Computed values

Lu2Mo2C3 (C2/m); DFT (r2SCAN); interband ε2 (0.5 eV): 35; interband ε2 (0.75 eV): 33; interband ε2 (1 eV): 26; interband ε2 (1.25 eV): 23; interband ε2 (1.5 eV): 22; interband ε2 (2 eV): 15
MoRh5Pt6 (Immm); DFT (r2SCAN); interband ε2 (0.5 eV): 237; interband ε2 (0.75 eV): 124; interband ε2 (1 eV): 89; interband ε2 (1.25 eV): 68; interband ε2 (1.5 eV): 52; interband ε2 (2 eV): 33
Hf2PtAl2 (P4/mbm); DFT (r2SCAN); interband ε2 (0.5 eV): 20; interband ε2 (0.75 eV): 20; interband ε2 (1 eV): 17; interband ε2 (1.25 eV): 21; interband ε2 (1.5 eV): 23; interband ε2 (2 eV): 23
ordered Ba0.75Ca0.25Zn2 (P3m1); DFT (r2SCAN); interband ε2 (3 eV): 12; interband ε2 (5 eV): 4.0
Sr6CaSn3N2 (Cmmm); DFT (r2SCAN); interband ε2 (0.5 eV): 5.9; interband ε2 (0.75 eV): 4.9; interband ε2 (1 eV): 5.3; interband ε2 (1.25 eV): 8.8; interband ε2 (1.5 eV): 16; interband ε2 (2 eV): 11
ScOs2 (P63/mmc); DFT (r2SCAN); interband ε2 (0.5 eV): 95; interband ε2 (0.75 eV): 66; interband ε2 (1 eV): 45; interband ε2 (1.25 eV): 40; interband ε2 (1.5 eV): 37; interband ε2 (2 eV): 34
AgAu5Si (P4/mmm); DFT (r2SCAN); interband ε2 (3 eV): 6.8; interband ε2 (5 eV): 4.6
IrBe2 (Cmcm); DFT (r2SCAN); interband ε2 (0.5 eV): 4.8; interband ε2 (0.75 eV): 5.0; interband ε2 (1 eV): 6.8; interband ε2 (1.25 eV): 11; interband ε2 (1.5 eV): 15; interband ε2 (2 eV): 15
Mn2TaAl (Fm-3m); DFT (r2SCAN); interband ε2 (0.5 eV): 23; interband ε2 (0.75 eV): 48; interband ε2 (1 eV): 48; interband ε2 (1.25 eV): 28; interband ε2 (1.5 eV): 20; interband ε2 (2 eV): 16
Y6S5 (C2/m); DFT (r2SCAN); interband ε2 (0.5 eV): 75; interband ε2 (0.75 eV): 51; interband ε2 (1 eV): 42; interband ε2 (1.25 eV): 29; interband ε2 (1.5 eV): 20; interband ε2 (2 eV): 8.4
Y6AuTe3S2 (C2/m); r2SCAN+rVV10; interband ε2 (3 eV): 5.6; interband ε2 (5 eV): 7.4
Rh5IrIn6 (P2/m); DFT (r2SCAN); interband ε2 (3 eV): 10; interband ε2 (5 eV): 8.1
AuRh2Se4 (Fd-3m); DFT (r2SCAN); interband ε2 (0.5 eV): 34; interband ε2 (0.75 eV): 10; interband ε2 (1 eV): 7.6; interband ε2 (1.25 eV): 12; interband ε2 (1.5 eV): 18; interband ε2 (2 eV): 14
NbNiRhIr (Pmmm); DFT (r2SCAN); interband ε2 (0.5 eV): 23; interband ε2 (0.75 eV): 30; interband ε2 (1 eV): 31; interband ε2 (1.25 eV): 38; interband ε2 (1.5 eV): 44; interband ε2 (2 eV): 48
La3YGe2C (Immm); DFT (r2SCAN); interband ε2 (3 eV): 11; interband ε2 (5 eV): 9.2
Mg8Ir2Bi3 (Cmmm); DFT (r2SCAN); interband ε2 (0.5 eV): 49; interband ε2 (0.75 eV): 43; interband ε2 (1 eV): 35; interband ε2 (1.25 eV): 31; interband ε2 (1.5 eV): 24; interband ε2 (2 eV): 19
Pd5AgS (P4/mmm); DFT (r2SCAN); interband ε2 (0.5 eV): 39; interband ε2 (0.75 eV): 52; interband ε2 (1 eV): 55; interband ε2 (1.25 eV): 32; interband ε2 (1.5 eV): 26; interband ε2 (2 eV): 16
PdPtAl3 (P3m1); DFT (r2SCAN); interband ε2 (3 eV): 9.9; interband ε2 (5 eV): 8.3
VWRhIr (I-4m2); DFT (r2SCAN); interband ε2 (3 eV): 28; interband ε2 (5 eV): 12
Sc2TiSnC (P4/mmm); DFT (r2SCAN); interband ε2 (3 eV): 19; interband ε2 (5 eV): 8.0
TiCrRhGa (F-43m); DFT (r2SCAN); interband ε2 (3 eV): 22; interband ε2 (5 eV): 9.8
SrFeF6 (R-3m); r2SCAN+U; interband ε2 (3 eV): 0.57; interband ε2 (5 eV): 1.7
NiZnAl4 (I41/amd); DFT (r2SCAN); interband ε2 (3 eV): 29; interband ε2 (5 eV): 6.6
PrMgRh (Pnma); DFT (r2SCAN); interband ε2 (3 eV): 15; interband ε2 (5 eV): 4.7